Calculated properties

Q: What does HSE06 give for Ag4 Al1 Ca2 Zn3 in C222, #21 (remark: doubtful)?
A: The density of states within about 0.4 eV of the Fermi level is 0.343 states/eV per atom.

Q: What does r2SCAN give for Ga2 S2 Se2 Zn1 in C2, #5?
A: The formation energy is -0.82 eV/atom.

Task: estimate the r2SCAN result for Au1 Ba2 Co1 N1 in P4/mmm, #123.
Answer: formation energy -0.60 eV/atom

Q: What does r2SCAN+U give for La2 Na1 Np1 O6 in P2_1/c, #14?
A: The formation energy is -3.34 eV/atom.

Q: What does r2SCAN give for La2 N1 P1 in P2/c, #13?
A: The elastic constant (C11) is 98.3 GPa, the elastic constant (C12) is 21.3 GPa, the elastic constant (C13) is 26.3 GPa, the elastic constant (C22) is 105 GPa, the elastic constant (C23) is 26.8 GPa and the elastic constant (C33) is 155 GPa.

Task: estimate the r2SCAN+rVV10 result for TlBr(110) (Pm-3m) with an AgInS2(110) (I-42d) overlayer.
Answer: work of separation 0.52 J/m², shortest distance across 2.69 Å and interface dipole 0.92 eV

Q: What does r2SCAN give for La1 Ru1 Sc2 in P4/mmm, #123?
A: The plasma frequency is 3.98 eV, the rms Fermi velocity is 4.31 ×10⁵ m/s, the resistivity times mean free path is 14.2 ×10⁻¹⁶ Ω m², the lowest plasma frequency is 2.98 eV, the highest plasma frequency is 4.39 eV and the resistivity times mean free path along best axis is 12.0 ×10⁻¹⁶ Ω m².

Q: What does r2SCAN+rVV10 give for C42H24N16S2 in P-1, #2?
A: The theoretical band gap is 0.00 eV.